lanthanum iron silicide LaFeSi in P4/nmm, tetragonal by r²SCAN → cell volume V 123.8 Å³, number of formula units Z 2
Rb3Mn2Br7 in I4/mmm by r²SCAN+rVV10 (remark: not the ground state) → volume of the conventional unit cell 768.2 Å³, number of atoms in the cell 24
La-Cu-Al compound La2CuAl7 in P4mm, tetragonal by r²SCAN → volume of the conventional unit cell 203.4 Å³, number of formula units Z 1
V-Ru-Rh compound V5Ru2Rh in I4/mmm, tetragonal by r²SCAN → cell volume V 214.9 Å³, number of atoms in the cell 16, volume per atom 13.43 Å³
copper nickel selenide CuNi3Se8 in C2/m, monoclinic by r²SCAN → volume of the unit cell (24 atoms) 449.3 Å³, volume per atom 18.72 Å³
HfSe2 (hafnium diselenide) in Pnma, orthorhombic by GGA-PBEsol → unit-cell volume 239.2 Å³, number of atoms in the cell 12
Pt-Ni-Ga compound Pt2Ni8Ga in C2/m, monoclinic by MACE-MPA-0 (machine-learned potential) → cell volume 265.5 Å³, number of atoms in the cell 22, volume per atom 12.07 Å³
Rb4HClBr2 in P2/m, monoclinic by optB88-vdW → cell volume V 291.4 Å³, number of formula units Z 1, volume per atom 36.43 Å³
strontium zinc nitride Sr2ZnN2 in I4/mmm, tetragonal by MACE-MPA-0 (machine-learned potential) → cell volume V (Z = 2) 194.1 Å³, volume per atom 19.41 Å³
Mg-Ga compound MgGa5 in P-62m, hexagonal by GGA-PBEsol → conventional cell volume (Z = 1) 108.5 Å³, volume per atom 18.09 Å³
Li2PbO3 (lithium metaplumbate) in C2/c, monoclinic by GGA-PBEsol → volume of the conventional unit cell (Z = 4) 303.2 Å³
magnesium nickel telluride MgNiTe4 in P2_1/c, monoclinic by GGA-PBEsol → conventional cell volume (12 atoms) 296.9 Å³
ordered In0.6Al0.4P0.4As0.6 in R3m, rhombohedral by OFR2 → conventional cell volume (hexagonal axes, 30 atoms) 743.4 Å³, volume per atom 24.78 Å³
SrBaBr2 in R-3m by HSE → volume of the unit cell (hexagonal axes) 575.7 Å³, number of atoms in the cell 12
cesium thulium bismuth selenide Cs3TmBi2Se6 in C2/m, monoclinic by r²SCAN+rVV10 → unit cell volume 784.6 Å³, number of atoms in the cell 24, volume per atom 32.69 Å³
GaScO3 in C2/m by GGA-PBE → unit-cell volume 243.7 Å³, number of formula units Z 4
Sr-Ag-Bi compound SrAgBi in P6_3mc, hexagonal by PET-MAD-S 1.6 (machine-learned potential) → conventional cell volume 180.4 Å³, number of formula units Z 2
lithium silver oxide LiAg3O2 in Pn-3m, cubic by GGA-PBEsol → unit-cell volume (12 atoms) 169.1 Å³
Co2Se3S15 in R3, rhombohedral by GGA-PBE → unit cell volume (hexagonal axes) 1658 Å³, number of formula units Z 3
Y-Zr-In-Ga compound YZrInGa in P4mm, tetragonal by r²SCAN → volume of the conventional unit cell (Z = 1) 88.37 Å³, volume per atom 22.09 Å³
La3AlC3 in P21/c by r²SCAN → unit-cell volume 527.0 Å³, number of formula units Z 4
CsIBr2 (cesium dibromoiodide) in R-3m, rhombohedral by HSE → cell volume (hexagonal axes) 511.1 Å³, number of atoms in the cell 12
Ru-Hf-In compound Ru2HfIn in Fm-3m, cubic by r²SCAN → volume of the unit cell 265.0 Å³, number of formula units Z 4
MgZn3S2Se2 in R3m by DFT-LDA → unit cell volume (hexagonal axes, 24 atoms) 501.8 Å³